{"formula": "Sc2SbS", "sg": "#166", "xc": "PBE", "conventional cell volume (hexagonal axes, Z = 3) [Å³]": 256.1}
{"formula": "Rb2CuF4", "sg": "Cmce", "xc": "r2SCAN", "conventional cell volume [Å³]": 477.4, "number of formula units Z": 4}
{"formula": "ordered Cd0.75Zn0.25S0.5Se0.5", "sg": "#8", "xc": "MACE-MPA-0 (machine-learned potential)", "conventional cell volume (16 atoms) [Å³]": 425.2}
{"formula": "Li2ZnBe2Se4", "sg": "#115", "xc": "r2SCANh", "conventional cell volume (Z = 1) [Å³]": 164.5}
{"formula": "HfTi2N3", "sg": "#12", "xc": "r2SCAN", "conventional cell volume [Å³]": 247.2, "number of atoms in the cell": 24}
{"formula": "Ir3Cu", "sg": "#166", "xc": "MACE-MPA-0 (machine-learned potential)", "conventional cell volume (hexagonal axes) [Å³]": 167.8, "number of atoms in the cell": 12}
{"formula": "ordered GeS0.5Se0.5", "sg": "#31", "xc": "rev-vdW-DF2", "conventional cell volume (8 atoms) [Å³]": 177.8}
{"formula": "IrPt", "sg": "#166", "xc": "r2SCAN", "conventional cell volume (hexagonal axes) [Å³]": 177.0, "number of formula units Z": 6}